{"compound": "molybdenum(VI) oxide (MoO3)", "space_group": "Pna21, #33", "system": "temperature: 600 K", "method": "r2SCAN meta-GGA", "frequency below which heat is carried in 100 nm grains (50%) [cm-1]": 131, "frequency below which heat is carried in 100 nm grains (90%) [cm-1]": 705}
{"compound": "CaTl2O2", "space_group": "R-3m, #166", "method": "HSE06 hybrid DFT", "computed band gap [eV]": 2.32}
{"compound": "C6H18Cl2N6Pt", "space_group": "P21/c", "method": "r2SCAN+rVV10", "field gradient Vzz (Cl) [×10²¹ V/m²]": 19.1, "field gradient's asymmetry (Cl)": 0.19, "quadrupole coupling size (Cl) [MHz]": 37.8, "highest NQR line (Cl) [MHz]": 19.0}
{"compound": "PdCuAu14", "space_group": "P4/mmm", "method": "r2SCAN meta-GGA", "states at Fermi level with spin-orbit coupling [per eV per atom]": 0.28}
{"compound": "C10F4N4S4", "space_group": "P21/c, #14", "system": "using the C10H4N4S4 cell parameters", "method": "r2SCAN meta-GGA", "remark": "doubtful", "hole mass (harmonic mean over directions) [m_e]": 2.756}
{"compound": "sodium trihydrogen selenite (NaH3Se2O6)", "space_group": "P21/c, #14", "system": "structure relaxed at the r²SCAN level", "experimental value": "optical gap 4.95 eV (α, single crystal, 293 K, optical absorption edge)", "method": "CAM-B3LYP", "computed least direct gap [eV]": 9.14}
{"compound": "PdMgSi2", "space_group": "P21/m, #11", "method": "r2SCAN meta-GGA", "unscreened plasma energy of free electrons [eV]": 5.45, "least unscreened plasma energy over polarisations [eV]": 2.66, "lowest plasmon [eV]": 17.15, "sunlight absorbed by an opaque piece [%]": 44, "daylight through a 10 nm film [%]": 26, "width of hyperbolic range [eV]": 0.57}
{"compound": "Al2PdIr2FeTi2", "space_group": "P-4m2, #115", "system": "ε_biax = +2% in the (001) plane", "method": "DFT (PBEsol)", "lowest optical phonon at the zone centre (negative if imaginary) [cm⁻¹]": 102.8}